anti-bixbyite Mg3N2, vanadium at the Mg position; HSE06 (remark: further charges may be stable); transition level above valence band (+3/+2) 1.04 eV; transition level below conduction band (+3/+2) 1.72 eV; transition level above valence band (+2/+1) 1.62 eV; transition level below conduction band (+2/+1) 1.13 eV
SrZnSn(PO4)2 (#2), In at the Sn position; r²SCAN with HSE06 band edges; transition level above valence band (+1/-1) 2.07 eV; transition level below conduction band (+1/-1) 2.45 eV
P4ON6 (#58), interstitial H; r²SCAN with HSE06 band edges; transition level above valence band (+1/-1) 3.17 eV; transition level below conduction band (+1/-1) 2.85 eV
BaPdTeO6 (P312), La on Ba's site; HSE06; transition level above valence band (+1/0) 2.38 eV; transition level below conduction band (+1/0) 0.94 eV
Y(CN2)F (#11), O at the N position, 2e Wyckoff site, (x, y, z) = (0.56, 0.25, 0.78); r²SCAN with HSE06 band edges; transition level above valence band (+1/-1) 3.29 eV; transition level below conduction band (+1/-1) 1.27 eV
Sr2DyNbO6 (P21/c), Mg on Dy's site; HSE06 (remark: 4f levels left out); transition level above valence band (+2/+1) 0.80 eV; transition level below conduction band (+2/+1) 4.07 eV; transition level above valence band (+1/-1) 1.18 eV; transition level below conduction band (+1/-1) 3.70 eV
AgCoO2 (#194), F at the O position, 4e Wyckoff site, (x, y, z) = (0, 0, 0.09); r²SCAN with HSE06 band edges (remark: further charges may be stable); transition level above valence band (+1/0) 2.03 eV; transition level below conduction band (+1/0) 0.73 eV
Na2Te2O5 (#15), F at the O position, frac. coords [0.15, 0.5, 0.25], Wyckoff symbol 8f; r²SCAN with HSE06 band edges; transition level above valence band (+1/-1) 2.66 eV; transition level below conduction band (+1/-1) 1.43 eV
Ag2BeSnS4 (I-4), Co on Sn's site; HSE06; transition level above valence band (0/-1) 0.37 eV; transition level below conduction band (0/-1) 1.71 eV; transition level above valence band (-1/-2) 1.06 eV; transition level below conduction band (-1/-2) 1.01 eV
pseudocubic Si3P4 (#215), Al at the Si position; r²SCAN with HSE06 band edges; transition level above valence band (0/-1) 0.04 eV; transition level below conduction band (0/-1) 0.98 eV
baghdadite (Ca3ZrSi2O9), La at the Ca position, 4e Wyckoff site, (x, y, z) = (0.12, 0.17, 0.09); HSE06; transition level above valence band (+1/0) 5.55 eV; transition level below conduction band (+1/0) 0.79 eV; transition level above valence band (0/-1) 5.81 eV; transition level below conduction band (0/-1) 0.53 eV; transition level above valence band (-1/-2) 6.24 eV; transition level below conduction band (-1/-2) 0.09 eV
ZnTe, complex formed by the Zn vacancy and P at the Te position; r2SCAN (remark: P_Te–v_Zn can rearrange into a lower defect); transition level above valence band (-1/-2) 0.31 eV; transition level above valence band (-2/-3) 1.36 eV
rhombohedral Sb2Te3 (#166), Sb vacancy; HSE06; transition level above valence band (0/-1) 0.00 eV; transition level below conduction band (0/-1) 0.45 eV; transition level above valence band (-1/-2) 0.00 eV; transition level below conduction band (-1/-2) 0.45 eV; transition level above valence band (-2/-3) 0.00 eV; transition level below conduction band (-2/-3) 0.45 eV
Hf2ON2 (#1), Hf self-interstitial; HSE06; transition level above valence band (+1/0) 2.95 eV; transition level below conduction band (+1/0) 0.22 eV
CaGa2Se4 (#70), F at the Se position, 32h position, fractional coordinates 0.0, 0.09, 0.25; HSE06; transition level above valence band (+1/-1) 1.98 eV; transition level below conduction band (+1/-1) 1.05 eV
HoTaO4 (C2/c), Ti on Ta's site; HSE06 (remark: further charges may be stable; 4f levels left out); transition level above valence band (+1/-1) 0.97 eV; transition level below conduction band (+1/-1) 4.74 eV; transition level above valence band (-1/-2) 4.92 eV; transition level below conduction band (-1/-2) 0.80 eV
anticotunnite Li2O, N at the O position; HSE06; transition level above valence band (+2/+1) 1.15 eV; transition level below conduction band (+2/+1) 6.34 eV; transition level above valence band (+1/0) 1.24 eV; transition level below conduction band (+1/0) 6.25 eV; transition level above valence band (0/-1) 2.51 eV; transition level below conduction band (0/-1) 4.98 eV
Bi2Si2O7 (C2/m), interstitial O; DD-RSH-CAM (remark: further charges may be stable); transition level above valence band (+1/0) 0.70 eV; transition level below conduction band (+1/0) 3.82 eV; transition level above valence band (0/-2) 2.12 eV; transition level below conduction band (0/-2) 2.40 eV
brookite (TiO2), O self-interstitial; HSE06; transition level above valence band (+3/+2) 0.80 eV; transition level below conduction band (+3/+2) 3.07 eV; transition level above valence band (+2/0) 1.28 eV; transition level below conduction band (+2/0) 2.59 eV; transition level above valence band (0/-2) 2.71 eV; transition level below conduction band (0/-2) 1.16 eV
Bi25GaO39 (#1), Bi vacancy, Wyck. 1a, frac. coords. 0.25 0.07 0.58; HSE06; transition level above valence band (+3/+2) 0.13 eV; transition level below conduction band (+3/+2) 3.30 eV; transition level above valence band (+2/0) 1.34 eV; transition level below conduction band (+2/0) 2.08 eV; transition level above valence band (0/-3) 1.40 eV; transition level below conduction band (0/-3) 2.03 eV
CaGe4O9 (#5), interstitial H; HSE06; transition level above valence band (+1/-1) 4.31 eV; transition level below conduction band (+1/-1) 0.85 eV
ordered Sr0.75Ca0.25O (#65), Tb at the Ca position; HSE06 (remark: 4f levels left out); transition level above valence band (+1/0) 4.79 eV; transition level below conduction band (+1/0) 0.02 eV
chalcopyrite AgGaS2 (#122), Ga on the S site; r²SCAN with HSE06 band edges (remark: further charges may be stable); transition level above valence band (+3/+1) 0.21 eV; transition level below conduction band (+3/+1) 2.04 eV; transition level above valence band (+1/0) 1.24 eV; transition level below conduction band (+1/0) 1.01 eV; transition level above valence band (0/-1) 1.75 eV; transition level below conduction band (0/-1) 0.50 eV
HgZn2S3 (#43), S self-interstitial; HSE06; transition level above valence band (+2/+1) 0.37 eV; transition level below conduction band (+2/+1) 1.74 eV; transition level above valence band (+1/0) 0.50 eV; transition level below conduction band (+1/0) 1.61 eV
ScNbO4 (#30), Ti at the Nb position; HSE06 (remark: further charges may be stable); transition level above valence band (+2/+1) 0.59 eV; transition level below conduction band (+2/+1) 4.32 eV; transition level above valence band (+1/-1) 1.13 eV; transition level below conduction band (+1/-1) 3.79 eV
WOF4 (I4), Cl on O's site; r²SCAN+rVV10 with HSE06 band edges (remark: further charges may be stable); transition level above valence band (+1/0) 3.58 eV; transition level below conduction band (+1/0) 2.70 eV
CdZn2S3 (#9), S on the Cd site; DD-RSH-CAM; transition level above valence band (-1/-2) 2.56 eV; transition level below conduction band (-1/-2) 0.91 eV
BaHfN2 (P4/nmm), Hf on Ba's site; r²SCAN with HSE06 band edges (remark: further charges may be stable); transition level above valence band (+2/+1) 2.00 eV
Ba2ZnN2 (#139), O at the N position; r²SCAN with HSE06 band edges (remark: further charges may be stable); transition level above valence band (+1/0) 1.26 eV; transition level below conduction band (+1/0) 0.01 eV
AlN, complex formed by S at the N position and Mg at the Al position; PBE0 (remark: at or just beyond a band edge in HSE06); transition level above valence band (0/-1) 6.09 eV; transition level below conduction band (0/-1) 0.23 eV
pseudowollastonite-type BaGeO3, As at the Ge position, frac. coords [0.12, 0.46, 0.25], Wyckoff symbol 8f; r²SCAN with HSE06 band edges; transition level above valence band (+1/-1) 3.66 eV; transition level below conduction band (+1/-1) 1.76 eV
Pb2Ti3O8 (#12), Ti self-interstitial; r²SCAN+rVV10 with HSE06 band edges (remark: further charges may be stable); transition level above valence band (+4/+3) 1.94 eV; transition level below conduction band (+4/+3) 0.88 eV